Compound; Symmetry; Theory; Result
hexagonal Al1 Au1 Ni1 Pd3; P-6m2, #187; GGA-PBEsol; "unit cell volume 86.48 Å³; number of formula units Z 1; volume per atom 14.41 Å³"
monoclinic Ag1 O4 Te1; P2/m, #10; r2SCAN+rVV10; unit cell volume (Z = 1) 78.42 Å³
monoclinic Ba1 Br5 Cl1 Pb2; Cm, #8; r²SCAN; "unit cell volume 656.5 Å³; number of formula units Z 2"
orthorhombic As2 Be8 Ge1 Se7 Si2; Pmn2_1, #31; r²SCAN; "unit cell volume (40 atoms) 721.2 Å³; volume per atom 18.03 Å³"
tetragonal ordered Al0.5Ga0.5N; P-4m2, #115; MACE-MPA-0 (machine-learned potential); "unit cell volume (8 atoms) 89.29 Å³; volume per atom 11.16 Å³"
monoclinic ordered Mg0.5Hg0.5Sb; P2_1/c, #14; r2SCAN+rVV10; "unit cell volume 455.8 Å³; number of atoms in the cell 16"
NiCu7; Fm-3m; GGA-PBEsol; "unit cell volume 357.1 Å³; number of formula units Z 4; volume per atom 11.16 Å³"
monoclinic S23 Zn24; Pm, #6; LDA; unit cell volume (47 atoms) 869.5 Å³